Computed values

r2SCAN meta-GGA run on Li8As2Se in Immm finished: electrons per atom (filled shells, As 4s) = 1.7, band centre from the valence band top (filled shells, As 4s) = -9.75 eV, electrons per atom (filled shells, As 4p) = 5.0, band centre from the valence band top (filled shells, As 4p) = -1.61 eV, electrons per atom (filled shells, Se 4p) = 5.3, band centre from the valence band top (filled shells, Se 4p) = -3.28 eV
r2SCAN+rVV10 run on amorphous Hf80Ta20 oxide (remark: a learned potential made the glass) finished: density = 9.01 g/cm³
r2SCAN+rVV10 run on HgTcO4F in C2/m finished: energy above hull = 48 meV/atom, cohesive energy = 4.11 eV/atom, density = 5.17 g/cm³, formation energy with spin-orbit coupling = -1.297 eV/atom
r2SCAN meta-GGA run on La-Au-Al compound LaAu₄Al in Cmmm, No. 65 (remark: metallic, and in good metals electrons carry most of the heat) finished: bulk over shear modulus = 3.23, longitudinal sound speed = 3.57 km/s, transverse sound speed = 1.67 km/s, mean sound speed = 1.88 km/s, Debye temperature = 205 K, minimum lattice thermal conductivity = 0.51 W/(m K)
r2SCAN meta-GGA run on LaZnAl in Ima2 finished: states at the Fermi level = 0.29 per eV per atom
r2SCAN meta-GGA run on Ag-Zn-Sn compound Ag₂ZnSn in P4/mmm, No. 123 finished: states at the Fermi level = 0.32 per eV per atom
r2SCAN meta-GGA run on V5Zn in Cmmm finished: plasma frequency = 2.84 eV, rms Fermi velocity = 2.31 ×10⁵ m/s, resistivity times mean free path = 15.3 ×10⁻¹⁶ Ω m², lowest plasma frequency = 2.21 eV, highest plasma frequency = 3.65 eV, resistivity times mean free path along best axis = 9.76 ×10⁻¹⁶ Ω m²
r2SCAN meta-GGA run on RbUO₆As in C2/c, No. 15 finished: calculated least direct gap with spin-orbit coupling = 2.29 eV
r2SCAN+U run on ZnNiFe4O8 in R3m finished: site moments (Zn) = 0.03 μB, site moments (Ni) = -1.62 μB
r2SCAN meta-GGA run on In₂AlN₃ (indium aluminum nitride) in P6₃mc, No. 186 finished: largest coupling of a longitudinal thickness vibration = 2.9 %, largest longitudinal piezoelectric strain coefficient = 5.0 pC/N, largest longitudinal piezoelectric stress coefficient = 0.96 C/m², largest transverse coefficient e31,f of a clamped film = 0.86 C/m², largest longitudinal piezoelectric voltage coefficient = 46.7 mV m/N, largest harvesting figure e31,f²/ε = 7.2 GPa
r2SCAN meta-GGA run on Cd₂Na₃SbO₆ in C2/m, No. 12 finished: rms displacement along one axis at 0 K (Na) = 0.065 Å, rms displacement along one axis at 0 K (Cd) = 0.036 Å, rms displacement along one axis at 0 K (Sb) = 0.030 Å, rms displacement along one axis at 0 K (O) = 0.055 Å
r2SCAN meta-GGA run on Sc₂Ti₂C₃ (scandium titanium carbide) in C2/m, No. 12 finished: absorption of a small sphere in water (400 to 700 nm) = 15 μm²/μm³, absorption of a small sphere in water (700 to 1350 nm) = 7.2 μm²/μm³
r2SCAN+U+rVV10 run on CsTiSn₂Cl₈ (cesium titanium tin chloride) in P1̄, No. 2 finished: hole mass within layers = 5.5 m_e, hole density of states mass = 3.5 m_e, effective density of valence states at 300 K = 1.6e+20 per cm³, distance to the next valence band of its spin = 0.68 eV, distance to the valence top of the other spin = 0.71 eV
r2SCAN+rVV10 run on SnSb (tin antimonide) in Cmcm, No. 63 finished: width of hyperbolic range = 0.39 eV, mean interband ε2 from 800 to 2500 nm = 26
r2SCAN meta-GGA run on RbPtF₆ (rubidium platinum fluoride) in P1̄, No. 2 finished: nearest neighbours (Pt–F) = 1.88 Å, nearest neighbours (Rb–F) = 2.89 Å
r2SCAN meta-GGA run on Heusler Ir2MnAl in Fm-3m finished: states at the Fermi level per eV per atom of its element (Ir 5d) = 0.57, states at the Fermi level per eV per atom of its element (Mn 3d) = 0.38, states at the Fermi level per eV per atom of its element (Al 3p) = 0.11
r2SCAN meta-GGA run on Ag-Zn-Al compound Ag₅Zn₆Al in Immm, No. 71 finished: absorption of a small sphere in water (400 to 700 nm) = 11 μm²/μm³, absorption of a small sphere in water (700 to 1350 nm) = 2.5 μm²/μm³
r2SCAN meta-GGA run on Ta-Mo compound Ta₆Mo in R3̄m, No. 166 finished: interband ε2 (0.5 eV) = 107, interband ε2 (0.75 eV) = 34, interband ε2 (1 eV) = 15, interband ε2 (1.25 eV) = 10, interband ε2 (1.5 eV) = 9.6, interband ε2 (2 eV) = 13
r2SCAN+rVV10 run on GaAgTeSe(010) surface in Cc, No. 9, GaSe termination above AgTe finished: outer atoms move out from slab middle (Ga) = -0.63 Å, outer atoms move out from slab middle (Se) = 0.39 Å
r2SCAN+rVV10 run on Ca₂SnI₆ (calcium tin iodide) in P3̄1m, No. 162, 300 K finished: cubic forces at classical thermal displacements percent of harmonic = 26, four phonon percent of heat carrying phonons scattering = 19, tunnelling percent of conductivity = 8
r2SCAN meta-GGA run on Sr-Au-Al compound Sr₄Au₉Al₁₃ in P6̄m2, No. 187 finished: volume = 20 Å³/atom
r2SCAN+U run on Cs₂MnF₅ (cesium manganese fluoride) in P4/mmm, No. 123 finished: bulk over shear modulus = 1.79, longitudinal sound speed = 3.19 km/s, transverse sound speed = 1.80 km/s, mean sound speed = 2.00 km/s, Debye temperature = 214 K, minimum lattice thermal conductivity = 0.49 W/(m K)
r2SCAN meta-GGA run on Ru₄Ga₃B₂ (ruthenium gallium boride) in P4/mmm, No. 123 finished: plasma frequency = 3.36 eV, rms Fermi velocity = 4.39 ×10⁵ m/s, resistivity times mean free path = 21.1 ×10⁻¹⁶ Ω m², lowest plasma frequency = 2.73 eV, highest plasma frequency = 4.34 eV, resistivity times mean free path along best axis = 12.6 ×10⁻¹⁶ Ω m²
HSE06 hybrid DFT run on bixbyite In₂O₃ in Ia3̄, No. 206, (Hf_In + C_O) complex (remark: C_O–Hf_In(+2) has rearranged away from the named sites) finished: net spin moment (charge +2) = 1 μB
PET-MAD-S 1.6 (machine-learned potential) run on KRbP₂F₈ in C2, No. 5 finished: volume = 17 Å³/atom
r2SCAN meta-GGA run on Cr-Zn compound CrZn₈ in I4/mmm, No. 139 finished: width of hyperbolic range = 0.00 eV, mean interband ε2 from 800 to 2500 nm = 53
r2SCAN meta-GGA run on Ti-Cu-Co-Al compound TiCuCoAl in F4̄3m, No. 216 (remark: doubtful: a missing or small moment may come from starting with too little spin, or none; without LO-TO splitting) finished: highest zone-center phonon frequency = 325 cm-1
TASK run on CsTaSb2O8 in C2/m, on the lattice of CsTaAs2O8 finished: calculated band gap = 3.6 eV
MACE-MPA-0 (machine-learned potential) run on MgH₄O₂Br₂ in C2/m, No. 12, neutral Arᵢ center, 27-atom host supercell, chemical potentials taken from the elemental phases finished: formation energy = 0.9 eV
r2SCAN meta-GGA run on MgRuB (magnesium ruthenium boride) in Cmcm, No. 63 finished: plasma frequency = 4.78 eV, rms Fermi velocity = 6.02 ×10⁵ m/s, resistivity times mean free path = 13.5 ×10⁻¹⁶ Ω m², lowest plasma frequency = 4.46 eV, highest plasma frequency = 5.19 eV, resistivity times mean free path along best axis = 11.6 ×10⁻¹⁶ Ω m²
r2SCAN meta-GGA run on La2IrPt3Sb4 in P-4m2 finished: states at the Fermi level = 0.38 per eV per atom
r2SCAN meta-GGA run on CsB₃S₅ in P2₁2₁2₁, No. 19 finished: mean Bader basin volume (Cs) = 40.5 Å³, mean Bader basin volume (B) = 4.2 Å³, mean Bader basin volume (S) = 31.0 Å³